DFT results

Calculations on tetragonal CdHg₄SSe₄ (space group I4̄m2) with PBEsol yield a cell volume V of 559.4 Å³ and a number of atoms in the cell of 20.